Calculated properties

Crystal, Symmetry, Functional, Remark, Result
BaSn2O3, C2/c, HSE06+SOC, -, "undoped Seebeck coefficient (best conducting, 900 K) 698 μV/K; undoped Seebeck coefficient (second, 900 K) -728 μV/K"
BaAs2, Pc, r²SCAN+SOC, "The undoped crystal's own electrons and holes change the coefficient by 10 μV/K or more up to 10¹⁹ per cm³ at 600 K and up to 10²⁰ at 900 K, and the second set's often at heavier doping and lower temperature too. Those values, of which some even have their sign reversed, hang on the gap, and on giving electrons and holes the same relaxation time. r2SCAN usually makes a gap too narrow. HSE06 gives these bands a gap of 0.82 eV", undoped Seebeck coefficient (300 K) -365 μV/K; undoped Seebeck coefficient (600 K) -195 μV/K; undoped Seebeck coefficient (900 K) -136 μV/K
alpha-sodium disulfide, -, r²SCAN+SOC, "The undoped crystal's own electrons and holes change the coefficient by 10 μV/K or more up to 10¹⁸ per cm³ at 900 K, and the second set's often at heavier doping and lower temperature too. Those values hang on the gap, and on giving electrons and holes the same relaxation time. r2SCAN usually makes a gap too narrow. HSE06 gives these bands a gap of 1.89 eV", "undoped Seebeck coefficient (a, 600 K) 422 μV/K; undoped Seebeck coefficient (a, 900 K) 463 μV/K; undoped Seebeck coefficient (c, 600 K) -782 μV/K; undoped Seebeck coefficient (c, 900 K) -581 μV/K"
Ag2HgSiTe3Se, Cm, r²SCAN+SOC, "The undoped crystal's own electrons and holes change the coefficient by 10 μV/K or more up to 10¹⁸ per cm³ at 600 K and up to 10¹⁹ at 900 K, and the second set's often at heavier doping and lower temperature too. Those values, of which some even have their sign reversed, hang on the gap, and on giving electrons and holes the same relaxation time. r2SCAN usually makes a gap too narrow. HSE06 gives these bands a gap of 0.83 eV", "undoped Seebeck coefficient (best conducting, 300 K) -116 μV/K; undoped Seebeck coefficient (best conducting, 600 K) -160 μV/K; undoped Seebeck coefficient (best conducting, 900 K) -184 μV/K; undoped Seebeck coefficient (second, 300 K) -203 μV/K; undoped Seebeck coefficient (second, 600 K) -205 μV/K; undoped Seebeck coefficient (second, 900 K) -231 μV/K"
Cu2ZnSnSeS3, P1, r²SCAN+SOC, "The undoped crystal's own electrons and holes change the coefficient by 10 μV/K or more up to 10¹⁹ per cm³ at 600 K and up to 10¹⁹ at 900 K, and the second set's often at heavier doping and lower temperature too. Those values, of which some even have their sign reversed, hang on the gap, and on giving electrons and holes the same relaxation time. r2SCAN usually makes a gap too narrow. HSE06 gives these bands a gap of 1.16 eV", "undoped Seebeck coefficient (third, 300 K) -560 μV/K; undoped Seebeck coefficient (third, 600 K) -244 μV/K; undoped Seebeck coefficient (third, 900 K) -145 μV/K"
Cs2Pt3Se4, Fmmm, r²SCAN+SOC, -, "undoped Seebeck coefficient (a, 900 K) -559 μV/K; undoped Seebeck coefficient (b, 900 K) 21 μV/K; undoped Seebeck coefficient (c, 900 K) -269 μV/K"
CaSn2O4, Imma, r²SCAN+SOC, -, undoped Seebeck coefficient (900 K) -235 μV/K
Ge2SeS, R3m, r²SCAN+SOC, "The undoped crystal's own electrons and holes change the coefficient by 10 μV/K or more up to 10¹⁹ per cm³ at 600 K and up to 10²⁰ at 900 K, and the second set's often at heavier doping and lower temperature too. Those values, of which some even have their sign reversed, hang on the gap, and on giving electrons and holes the same relaxation time. r2SCAN usually makes a gap too narrow. HSE06 gives these bands a gap of 0.64 eV", undoped Seebeck coefficient (600 K) -92 μV/K; undoped Seebeck coefficient (900 K) -76 μV/K
Ca4Hf4O11, Pm, HSE06+SOC, -, undoped Seebeck coefficient (900 K) 128 μV/K
KBiP2S6, P2_1, r²SCAN+SOC, -, undoped Seebeck coefficient (900 K) -179 μV/K
tin disulfide (SnS2), Fd-3m, r²SCAN+SOC, -, undoped Seebeck coefficient (900 K) -463 μV/K
SmCuP2, I4/mmm, hybrid DFT (HSE06), -, undoped Seebeck coefficient (300 K) 0 μV/K; undoped Seebeck coefficient (600 K) -3 μV/K; undoped Seebeck coefficient (900 K) -7 μV/K